Calculated properties

- AcPd5P3 in Cmcm, No. 63: r2SCAN meta-GGA mass density 9.11 g/cm^3, energy above the lowest-energy combination of other phases 15 meV atom⁻¹, cohesive energy Ec 4.58 eV/atom, electronic DOS g(EF) 0.52 per eV per atom
- Li12Si3B2 in R-3m: GGA-PBE mass density 1.37 g/cm^3, energy above the lowest-energy combination of other phases 85 meV atom⁻¹, cohesive energy Ec 2.83 eV/atom, electronic DOS g(EF) 0.25 per eV per atom
- RbPt2Se3 in R-3m, No. 166: r2SCAN+rVV10 mass density 7.52 g/cm^3, energy above the lowest-energy combination of other phases -42 meV atom⁻¹, cohesive energy Ec 4.26 eV/atom
- KTe3 in Cmcm, No. 63: rev-vdW-DF2 mass density 4.79 g/cm^3, energy above the lowest-energy combination of other phases 76 meV atom⁻¹, electronic DOS g(EF) 0.45 per eV per atom
- Ba2P2S6 in P21/c, No. 14: r2SCAN+rVV10 mass density 3.44 g/cm^3, energy above the lowest-energy combination of other phases -64 meV atom⁻¹, cohesive energy Ec 4.40 eV/atom
- NaReO4 in P3121, No. 152: r2SCAN meta-GGA mass density 3.54 g/cm^3, energy above the lowest-energy combination of other phases 65 meV atom⁻¹, cohesive energy Ec 5.25 eV/atom; vs experiment: NaReO4 (I41/a): density 5.39 g/cm³
- CuHg3Te2I3 in P1, No. 1: r2SCAN+rVV10 mass density 6.90 g/cm^3, energy above the lowest-energy combination of other phases 31 meV atom⁻¹, cohesive energy Ec 1.98 eV/atom
- FeAlF6 in Fm-3m, No. 225: r2SCAN+U mass density 3.15 g/cm^3, energy above the lowest-energy combination of other phases 26 meV atom⁻¹
- LiAsO3 in R3c, no spin: GGA-PBE mass density 4.82 g/cm^3, cohesive energy Ec 4.18 eV/atom; vs experiment: LiAsO3 (C2/c): density 3.66 g/cm³ (single crystal, pycnometry)
- K3Co4F13 in I4/mmm, No. 139: r2SCAN meta-GGA mass density 3.94 g/cm^3, cohesive energy Ec 4.12 eV/atom
- Sc3Al2B3N8 in Pmm2, No. 25: PBE+D3(BJ) mass density 2.860 g/cm^3, average nearest-neighbor distance 1.677 angstrom, a-axis length 2.857 angstrom, lattice constant b 6.080 angstrom, lattice parameter c 11.14 angstrom, average Sc-site bond length (3 nearest neighbors) 1.996 angstrom
- C2F in P-3m1, No. 164: r2SCAN+rVV10 mass density 3.33 g/cm^3, energy above the lowest-energy combination of other phases 222 meV atom⁻¹, cohesive energy Ec 6.06 eV/atom
- Sc2MgAl in Cmcm, No. 63: r2SCAN meta-GGA mass density 2.80 g/cm^3, cohesive energy Ec 3.63 eV/atom, electronic DOS g(EF) 0.701 per eV per atom
- TiMn2B4 in Immm, No. 71: r2SCAN meta-GGA mass density 5.61 g/cm^3, energy above the lowest-energy combination of other phases 31 meV atom⁻¹, cohesive energy Ec 5.84 eV/atom, electronic DOS g(EF) 0.27 per eV per atom
- LiNiN in P4/mmm, No. 123: r2SCAN+rVV10 mass density 4.12 g/cm^3, energy above the lowest-energy combination of other phases 150 meV atom⁻¹, cohesive energy Ec 3.93 eV/atom, electronic DOS g(EF) 0.33 per eV per atom
- Ni3Pt5Al8 in Pm-3m: GGA-PBE mass density 10.26 g/cm^3, energy above the lowest-energy combination of other phases 64 meV atom⁻¹, cohesive energy Ec 5.17 eV/atom, electronic DOS g(EF) 0.37 per eV per atom